compound & symmetry & theory & result \\
\hline
Ge1 Si5 Y4 & C2/m, monoclinic & DFT (r2SCAN) & cell volume 405.7 Å³; number of formula units Z 2; volume per atom 20.28 Å³ \\
Cr2 Mo1 N1 Pt1 & P4/mmm, tetragonal & DFT (r2SCAN) & cell volume (Z = 1) 63.15 Å³ \\
Os2 P2 Yb1 & P2$_{1}$/m, monoclinic & DFT (r2SCAN) & cell volume (10 atoms) 182.0 Å³ \\
CsCl-type cobalt monosilicide & - & WC & cell volume 21.16 Å³; number of formula units Z 1 \\
Ca2 Cl5 Hf2 Si1 & Immm, orthorhombic & PET-OMat-S (machine-learned potential) & cell volume 474.3 Å³; number of formula units Z 2 \\
Mo1 N6 W2 & I4$_{1}$/amd, tetragonal & DFT (r2SCAN) & cell volume 919.1 Å³; number of atoms in the cell 36; volume per atom 25.53 Å³ \\
YbAu2In & Fm-3m & DFT (PBEsol) & cell volume 318.5 Å³; number of atoms in the cell 16 \\
strontium hexaferrite (SrFe$_{12}$O$_{19}$) & - & hybrid DFT (HSE06) & cell volume 689.3 Å³; number of formula units Z 2 \\
K4AgAuP2 & C2/m & PET-MAD-S 1.6+D3(BJ) (machine-learned potential) & cell volume 430.3 Å³; number of formula units Z 2 \\
paramelaconite (Cu$_{4}$O$_{3}$) & - & DFT (r2SCAN) & cell volume (Z = 4) 331.0 Å³; volume per atom 11.82 Å³ \\
Ge1 S5 Sn4 & I4/mmm, tetragonal & SevenNet-l3i5 (machine-learned potential) & cell volume (20 atoms) 482.6 Å³ \\
monoclinic potassium chlorate & P2$_{1}$/m, monoclinic & LAK & cell volume 163.1 Å³; number of atoms in the cell 10 \\
Cl5 Li1 Sn2 & P1, triclinic & DFT (PBEsol) & cell volume 213.7 Å³; number of formula units Z 1; volume per atom 26.72 Å³ \\
3C-SiC & F-43m & DFT (PBE) & cell volume (Z = 4) 83.99 Å³ \\
Al1 Lu1 O6 Sc2 & P$\bar{6}$m2, hexagonal & DFT (PBEsol) & cell volume 119.0 Å³; number of atoms in the cell 10 \\
Hf3 N8 Sc3 V1 & R$\bar{3}$m, rhombohedral & MACE-MPA-0 (machine-learned potential) & cell volume (hexagonal axes, Z = 3) 528.0 Å³ \\